First-principles data

TlNi₂Te₂ (I4/mmm)
functional: r2SCAN+rVV10
unit cell volume: 226.1 Å³
number of atoms in the cell: 10

Sc₅Ru₄Au (P4/mmm)
functional: GGA-PBEsol
unit cell volume: 164.3 Å³
number of atoms in the cell: 10
volume per atom: 16.43 Å³

Ga₂LuInO₆ (R3)
functional: SevenNet-l3i5 (machine-learned potential)
unit cell volume (hexagonal axes, 30 atoms): 363.4 Å³

NiZn₈ (I4/mmm)
functional: r2SCAN+rVV10
unit cell volume: 236.6 Å³
number of formula units Z: 2
volume per atom: 13.14 Å³

Mn₂Ti₃GeO₁₂ (Cmm2)
functional: r2SCAN+U
unit cell volume: 355.7 Å³
number of formula units Z: 2
volume per atom: 9.880 Å³

MgAuInSe₂ (P3̄m1)
functional: r2SCAN+rVV10
unit cell volume: 1890 Å³
number of formula units Z: 16

La6Zn5Sb (Cmmm)
functional: r²SCAN
unit cell volume: 656.9 Å³
number of formula units Z: 2

Cs2CeBr6 (P-3m1)
functional: PBEsol+D3(BJ)
unit cell volume: 304.4 Å³
number of atoms in the cell: 9

Cu₄As (I4/m)
functional: r²SCAN
unit cell volume: 125.1 Å³
number of atoms in the cell: 10

SrRh₂As₂ (P3₂21)
functional: r²SCAN
unit cell volume: 307.8 Å³
number of formula units Z: 3

Fr₈AmO₆ (R3̄)
functional: r2SCAN+rVV10
unit cell volume (hexagonal axes, Z = 3): 1340 Å³
volume per atom: 29.77 Å³

pyrite-type RuS₂
functional: GGA-PBEsol
unit cell volume: 173.9 Å³
number of atoms in the cell: 12

Sn₂AsTeSe₃ (C2)
functional: GGA-PBEsol
unit cell volume (28 atoms): 773.7 Å³

PdSnSe₂ (R3̄m)
functional: r2SCAN+rVV10
unit cell volume (hexagonal axes, Z = 3): 252.4 Å³

Rh3Al4 (R-3m)
functional: MS-PBEl
unit cell volume (hexagonal axes): 309.0 Å³
number of atoms in the cell: 21

ilmenite-type ZnTiO3 (R-3)
functional: GGA-PBEsol
unit cell volume (hexagonal axes, 30 atoms): 306.6 Å³